Computed values

Al2TaNbO8 (Cm), neutral O vacancy (site 7 of 8), 36-atom cell, from the pure elements by MACE-MPA-0 (machine-learned potential) -> formation energy 5.7 eV
rock-salt zinc monoxide (Fm-3m), ruthenium replacing zinc, 1 in 27 by DFT-r2SCAN -> substitution energy 3.0 eV